{"formula": "stannite BeCu2Se4Sn", "xc": "r²SCAN+SOC", "cell volume V (Z = 2) [Å³]": 344.0}